- monoclinic LuNbSe4 (C2/c), (001) in-plane biaxial strain of -0.5%: r2SCAN energy relative to the unstrained cell 0.469 meV/atom, mean in-plane stress, positive in tension -0.484 GPa
- tetragonal strontium titanium trioxide, -1% [100] uniaxial strain: PBEsol energy relative to the unstrained cell 0.983 meV/atom, uniaxial stress, positive in tension -2.720 GPa
- cubic silver orthothiophosphate (P-43m), (111) in-plane biaxial strain of +0.5%: PBEsol energy relative to the unstrained cell 0.268 meV/atom, mean in-plane stress, positive in tension 0.411 GPa
- ZnTe (F-43m), +1.5% uniaxial strain along [111], other dimensions held: rMS-RPBEl energy relative to the unstrained cell 2.448 meV/atom, uniaxial stress, positive in tension 1.603 GPa
- hexagonal Zr2N2Se (P63/mmc), (0001) in-plane biaxial strain of +0.5%: r2SCAN energy relative to the unstrained cell 0.797 meV/atom, mean in-plane stress, positive in tension 1.632 GPa
- tetragonal VRu2Zn (P4/mmm), -1.5% [110] uniaxial strain: PET-MAD-S 1.6 (machine-learned potential) energy relative to the unstrained cell 2.493 meV/atom, uniaxial stress, positive in tension -3.859 GPa
- rhombohedral La5Y3Sb8 (R-3m), (0001) in-plane biaxial strain of +0.75%: PBEsol energy relative to the unstrained cell 0.737 meV/atom, mean in-plane stress, positive in tension 0.578 GPa
- orthorhombic Pb3SnSeTe2S (Pmm2), (001) in-plane biaxial strain of +1.6%: r2SCAN energy relative to the unstrained cell 4.473 meV/atom, mean in-plane stress, positive in tension 1.395 GPa
- monoclinic Cd4MgZnSe5Te (Cm), (001) in-plane biaxial strain of -3%: r²SCAN+SOC energy relative to the unstrained cell 10.89 meV/atom, mean in-plane stress, positive in tension -2.091 GPa
- W2SO5 (P4mm), +1.5% biaxial strain in the (110) plane: MACE-MPA-0 (machine-learned potential) (remark: doubtful: it relaxed to a cell whose proportions differ from the given one's by over 8%) energy relative to the unstrained cell 1.996 meV/atom, mean in-plane stress, positive in tension 1.681 GPa
- Ag3NbS2TeSe (Cm), -2% biaxial strain in the (001) plane: PBEsol energy relative to the unstrained cell 4.949 meV/atom, mean in-plane stress, positive in tension -1.495 GPa
- Ga6Al2P5Sb3 (R3m), +1.6% biaxial strain in the (11-20) plane, other dimensions held: PBEsol energy relative to the unstrained cell 5.598 meV/atom, mean in-plane stress, positive in tension 2.423 GPa
- SiSn (Imm2), -4.5% uniaxial strain along [001], other dimensions held: MACE-MPA-0 (machine-learned potential) energy relative to the unstrained cell 13.22 meV/atom, uniaxial stress, positive in tension -3.271 GPa
- trigonal Be3Hg3SeTe5 (P3m1), +2% [0001] uniaxial strain: PBEsol energy relative to the unstrained cell 3.154 meV/atom, uniaxial stress, positive in tension 1.878 GPa
- trigonal Ca2In2S5 (P-3m1), (0001) in-plane biaxial strain of +1.6%: PET-MAD-S 1.6+D3(BJ) (machine-learned potential) energy relative to the unstrained cell 3.868 meV/atom, mean in-plane stress, positive in tension 1.521 GPa
- cubic Ga3AlN4 (P-43m), -0.8% [001] uniaxial strain: r2SCAN energy relative to the unstrained cell 0.407 meV/atom, uniaxial stress, positive in tension -1.339 GPa
- monoclinic PbCd2SeTe2 (Cm), -1.5% [010] uniaxial strain: PBEsol energy relative to the unstrained cell 0.776 meV/atom, uniaxial stress, positive in tension -0.470 GPa
- trigonal GaAl5As4Sb2 (P3m1), shear strain of +3.6% between the [0001] and [1-100] directions: PBEsol energy relative to the unstrained cell 2.722 meV/atom, shear stress 0.973 GPa
- rhombohedral In6GaN7 (R3), +2.4% [1-100] uniaxial strain: PBEsol energy relative to the unstrained cell 3.969 meV/atom, uniaxial stress, positive in tension 3.672 GPa
- monoclinic Ag3Cd2AsO6 (C2/m), shear strain of +1.2% between the [010] and [100] directions: CHGNet 0.3.0 (machine-learned potential) energy relative to the unstrained cell 0.162 meV/atom, shear stress 0.286 GPa
- rhombohedral germanium(II) telluride, shear strain of +3.6% between the [11-20] and [1-100] directions: PET-OMAD-S (machine-learned potential) energy relative to the unstrained cell 3.528 meV/atom, shear stress 1.197 GPa
- orthorhombic Mo2W2PdPt7 (Pmm2), (001) in-plane biaxial strain of -0.75%: PET-OMat-S (machine-learned potential) energy relative to the unstrained cell 2.863 meV/atom, mean in-plane stress, positive in tension -4.002 GPa
- tetragonal RbIn4I5 (I4/m), (001) in-plane biaxial strain of +1.5%: r2SCAN energy relative to the unstrained cell 2.182 meV/atom, mean in-plane stress, positive in tension 0.502 GPa
- trigonal SrCu2GeS4 (P3221), +1.5% [11-20] uniaxial strain: PBEsol energy relative to the unstrained cell 0.965 meV/atom, uniaxial stress, positive in tension 1.206 GPa